Computed values

crystal & symmetry & theory & remark & result \\
\hline
TlNdSe2 & R-3m & HSE06+D3 & 4f moments left out & net moment 0.00 μB per formula unit \\
Hg$_4$O$_2$BrF & C2 & r2SCAN+rVV10 & - & net magnetic moment 0.00 μB per formula unit \\
zincblende zinc selenide & - & r²SCAN & - & magnetic moment 0.00 μB/formula unit \\
TlGd$_2$Cu$_3$S$_5$ & Cmcm & r²SCAN & - & magnetic moment 0.00 μB/formula unit \\
In$_{24}$Al$_7$SbN$_{32}$ & P1 & HSEsol & - & net magnetic moment 0.00 μB per formula unit \\
Ta$_4$MoFe & P$\bar{3}$m1 & r²SCAN & - & net moment 0.00 μB per formula unit \\
Hf5Si3N & P63/mcm & GGA-PBEsol & - & total magnetic moment 0.00 μB/formula unit \\
Ni5Ag3 & Fmmm & r²SCAN & another spin order may be lower & magnetic moment per formula unit 2.83 μB \\
K$_2$LiTiCl$_6$ & P$\bar{3}$m1 & optB88-vdW & another spin order may be lower & net magnetic moment 1.0 μB per formula unit \\
NaAl(CN2)2 & C2/m & r2SCAN+rVV10 & - & net moment 0.00 μB/formula unit \\
KAlS$_2$ & Cmc2$_1$ & HSEsol & - & total spin moment per formula unit 0.00 μB \\
HfCuGe & I4/mmm & r²SCAN & - & magnetic moment 0.00 μB/formula unit \\
Mn$_3$NpO$_6$F$_2$ & C2/m & r2SCAN+U & - & magnetic moment 14.00 μB/formula unit \\
Sc$_2$RuFe & P4/mmm & PBEsol+SOC & another spin order may be lower & magnetic moment 1.22 μB/formula unit \\
IrCoIn$_2$ & P4/mmm & r2SCAN+SOC & another spin order may be lower & total magnetic moment 0.90 μB/formula unit \\
IrCu & R-3m & r²SCAN & the magnetic order is undecided & net magnetic moment per formula unit 0.4 μB \\